* Nb2Sn (Cmcm), element: Sn: PBEsol, harmonic one-dimensional root mean square displacement of tin atoms at 298 K (PBEsol) 0.066 Å